DFT results

iridium silver aluminum arsenide (Ir2Ag2AlAs) (P4mm)
functional: GGA-PBE
volume of the unit cell (Z = 1): 104.2 Å³
volume per atom: 17.36 Å³

LiMgAl (Fddd)
functional: r²SCAN
volume of the unit cell: 988.8 Å³
number of formula units Z: 16

zirconium titanium vanadium nitride (ZrTi2V2N5) (I4/mmm)
functional: r2SCAN+rVV10
volume of the unit cell (Z = 2): 194.6 Å³

RhAsSe (P213)
functional: PET-OMAD-S+D3(BJ) (machine-learned potential)
volume of the unit cell (Z = 4): 201.1 Å³

Mg4SnSiO8 (P3m1)
functional: PET-OMAD-S (machine-learned potential)
volume of the unit cell: 158.2 Å³
number of atoms in the cell: 14
volume per atom: 11.30 Å³

M'-fergusonite EuTaO4
functional: r²SCAN
volume of the unit cell (Z = 2): 152.4 Å³

vanadium hydride (V2H) (Pn-3m)
functional: r²SCAN
volume of the unit cell: 61.08 Å³
number of atoms in the cell: 6
volume per atom: 10.18 Å³

calcium rhodium gallium germanide (CaRh3GaGe) (P-6m2)
functional: N12
volume of the unit cell (6 atoms): 101.4 Å³

SnSi7 (P3m1)
functional: r²SCAN
volume of the unit cell: 173.7 Å³
number of formula units Z: 1

intermetallic YAu8In2 (C2/m)
functional: r²SCAN
volume of the unit cell (Z = 2): 429.9 Å³
volume per atom: 19.54 Å³

Ge9Si7 (Pm)
functional: CHGNet 0.3.0 (machine-learned potential)
volume of the unit cell: 356.9 Å³
number of formula units Z: 1

KNa5Br6 (C2/m)
functional: r2SCAN+rVV10
volume of the unit cell: 653.5 Å³
number of atoms in the cell: 24

CrS3 (Im-3)
functional: GGA-PBE
volume of the unit cell: 513.9 Å³
number of atoms in the cell: 32

B2 LaMg (Pm-3m)
functional: LDA
volume of the unit cell (Z = 1): 57.49 Å³

CdI2-type MgI2 (P-3m1)
functional: PET-MAD-S 1.6+D3(BJ) (machine-learned potential)
volume of the unit cell (3 atoms): 101.4 Å³

chalcopyrite BeCN2 (I-42d)
functional: r²SCAN
volume of the unit cell (16 atoms): 97.61 Å³

intermetallic NbRuMo2 (P4/mmm)
functional: r2SCAN+rVV10
volume of the unit cell: 62.67 Å³
number of atoms in the cell: 4

rock-salt ScS (Fm-3m)
functional: PET-OMat-S (machine-learned potential)
volume of the unit cell: 142.4 Å³
number of formula units Z: 4

intermetallic IrIn2 (Fm-3m)
functional: N12
volume of the unit cell (Z = 4): 253.4 Å³

Na6CS (Pmmm)
functional: PET-MAD-S 1.6 (machine-learned potential)
volume of the unit cell (Z = 1): 209.9 Å³

calcium aluminum silicide (CaAlSi) (P21/c)
functional: r²SCAN
volume of the unit cell: 265.6 Å³
number of formula units Z: 4

fcc Ir (Fm-3m)
functional: GGA-PBEsol
volume of the unit cell: 56.32 Å³
number of atoms in the cell: 4

normal spinel Mg2SnO4
functional: HSE
volume of the unit cell (Z = 8): 628.9 Å³

pyrochlore Y2Ti2O7 (Fd-3m)
functional: vdW-DF3-opt2
volume of the unit cell (88 atoms): 1028 Å³

Na2GeTeO6 (R-3)
functional: CAM-B3LYP+SOC
volume of the unit cell (hexagonal axes, 30 atoms): 308.9 Å³
volume per atom: 10.30 Å³

Sn2SSe (R-3m)
functional: r²SCAN
volume of the unit cell (hexagonal axes): 310.1 Å³
number of formula units Z: 3

omega-Zr (P6/mmm)
functional: r²SCAN
volume of the unit cell: 69.42 Å³
number of atoms in the cell: 3

PbCd5S6 (P3m1)
functional: GGA-PBEsol
volume of the unit cell (12 atoms): 314.8 Å³

intermetallic PtNi7 (P-6m2)
functional: EAM (force field)
volume of the unit cell (Z = 1): 88.97 Å³

yttrium gold telluride (Y5AuTe4) (I4/m)
functional: r2SCAN+rVV10
volume of the unit cell: 571.2 Å³
number of atoms in the cell: 20

intermetallic V5Mo2 (I4/mmm)
functional: GGA-PBEsol
volume of the unit cell: 190.6 Å³
number of formula units Z: 2

CuAl3As2Se2 (P-4m2)
functional: LDA
volume of the unit cell: 172.4 Å³
number of formula units Z: 1
volume per atom: 21.55 Å³